When Cs2AuC6 in P-3m1 (wavelength: 633, thickness: 10) is calculated with PBE, the smallest eigenvalue of the plasma frequency tensor is 0.70 eV, the width of the transparency window above the lowest plasmon is 0.78 eV, the optical reflectance for 633 nm light is 3 %, the quasi-static Q_LSPR (−ε1/ε2) at 633 nm is 0.00, the L* value is 38 and the color coordinate a* is -4.
We ran r2SCAN+U+rVV10 on Ba3CrO5 in I4/mcm and found that its crystal density is 5.91 g/cm³.
We ran PBEsol, harmonic on ZrTiAl in P6_3/mmc, #194 and found that its minimum PBEsol ω_opt at Γ (< 0 if imaginary) is 127 cm^-1, its highest zone-centre vibrational frequency in PBEsol neglecting LO–TO splitting is 332 cm^-1, its PBEsol frequency of the softest cell-doubling mode (negative values denote imaginary modes) is 70 cm^-1, its most negative imaginary-mode wavenumber calculated with the PBEsol functional (0 if none) is 0 cm^-1, its PBEsol highest phonon frequency ω_max is 340 cm^-1 and its average phonon wavenumber in GGA-PBEsol is 204 cm^-1.
When Cs2NaS in P4/nmm, #129 is calculated with r²SCAN, the net magnetic moment μ is 0.00 Bohr magnetons per atom.
When Ac3Ge2S3 in I4/mmm, #139 is calculated with r2SCAN+rVV10, the heat of formation is -1.77 eV/atom.
We ran PBE+D3(BJ) on a two-dimensional crystal of ordered Ta2Se0.5S0.5 in P4mm, #99 (thickness of 2 layers) and found that its cleaving energy is 1.14 J/m^2.
When zinc-blende BeS is calculated with PBE, the average volume per atom is 14.5 Å³ per atom.
We ran PBE on ordered Hf0.25Zr0.75O2 in Pmm2, #25 and found that its lattice constant a is 3.615 Å, its unit-cell edge length b is 7.227 Å and its unit-cell edge length c is 5.267 Å.
When zinc-blende GaAs in F-43m (-1.5% uniaxial strain along [110]) is calculated with PBEsol, the polycrystalline transverse sound velocity is 2.848 km s⁻¹ and the Debye temperature derived from elastic moduli is 333.4 K. In experiments on unstrained GaAs (F-43m), the transverse speed of sound is 3.35 km/s (single crystal, 300 K, piezoelectrically active shear mode). In experiments on unstrained GaAs (zincblende, F-43m), the Debye temperature is 355 K.
When ordered TiSi0.75Ge0.25 in P2/m, #10 is calculated with SevenNet-l3i5 (machine-learned potential) (remark: doubtful), the G_VRH is 24.56 GPa, the modulus of elasticity (Hill average) is 68.56 GPa, the ν (Hill average) is 0.396, the speed of sound (longitudinal, polycrystalline) is 5.435 km s⁻¹, the polycrystalline transverse sound velocity is 2.256 km s⁻¹ and the Debye temperature derived from elastic moduli is 308.2 K.
We ran PBE on RbBSe3 in Cc and found that its heat of formation is -0.56 eV/atom.
When Pb6Sn3S10 in I-4m2, #119 is calculated with r²SCAN, the heat of formation is -0.54 eV/atom.
When the WRe2Os2(0001) surface in R-3m, #166 is calculated with r²SCAN, the surface formation energy is 2.97 J/m^2.
When Ti4RhPd in Cmmm, #65 is calculated with r²SCAN, the electrical resistivity of a square nanowire 8 nm wide at 300 K (r2SCAN) is 28.6 μΩ·cm.
We ran HSE06+D3 on UO2I2 in Cmmm, #65 and found that its heat of formation is -2.05 eV/atom.
When SrSb2SeF in P2_1/m, #11 is calculated with r2SCAN+rVV10, the average volume per atom is 24.4 Å³ per atom.
We ran HSE06 on chalcopyrite NaPN2 and found that its calculated direct band gap is 6.33 eV.
When the (023) surface of Zr3Ni in Cmcm (no spin) is calculated with r²SCAN, the vacuum work function is 3.99 eV.
When Ti3Nb2Ga2C4 in R-3m, #166 (treated as non-magnetic) is calculated with r²SCAN, the crystal density is 6.19 g/cm³, the cohesive energy is 6.49 eV/atom and the electronic DOS g(EF) is 0.282 per eV per atom.
When a two-dimensional crystal of rhombohedral InSe (thickness of 3 layers) is calculated with vdW-DF-cx, the cleaving energy is 0.30 J/m^2.
We ran r²SCAN on Na2RuNbO6 in R-3, #148 and found that its crystal density is 4.46 g/cm³, its E_compound − E_competing phases is 3 meV/atom and its cohesive energy is 5.27 eV/atom.
When NaCuBe2As2 in R-3m, #166 is calculated with HSE06+D3, the average volume per atom is 15.1 Å³ per atom.
When Cs2KGdH6 in Fm-3m, #225 is calculated with PBE, the average volume per atom is 23.3 Å³ per atom.
When As2O3Te2Cl8 in P-43m, #215 is calculated with r2SCAN+rVV10, the crystal density is 2.81 g/cm³, the E_compound − E_competing phases is 52 meV/atom and the cohesive energy is 2.93 eV/atom.
We ran PBEsol on wurtzite GaN in P6_3mc, #186 (-1% axial strain in the [0001] direction) and found that its avg. transverse strain εT is 0.198 %.
When Na4Bi2Te in P4/mmm, #123 is calculated with optB86b-vdW, the net magnetic moment μ is 0.00 Bohr magnetons per atom.
When Sc2InYN4 in Cmmm, #65 is calculated with r²SCAN, the crystal density is 5.755 g/cm³, the average nearest-neighbor distance is 2.315 Å, the lattice constant a is 6.519 Å, the unit-cell edge length b is 9.379 Å, the unit-cell edge length c is 3.300 Å and the ⟨d⟩ from the Y site to its 6 NNs is 2.334 Å.
We ran HSE06 on LaMg3As3 in R3m, #160 and found that its calculated direct band gap is 1.72 eV.
When CoCuAl3 in P3m1, #156 is calculated with LDA, the average volume per atom is 13.5 Å³ per atom.
We ran r²SCAN on Cs2PbSn in C2/c, #15 and found that its net magnetic moment μ is 0.00 Bohr magnetons per atom.
We ran HSE06 on Tl2Si2Te5 in C2/c, #15 and found that its calculated bandgap energy is 1.24 eV.
We ran PBEsol on Cu3AlRh2O6 in C2/m, #12 and found that its electron effective mass m* is 0.84 m0.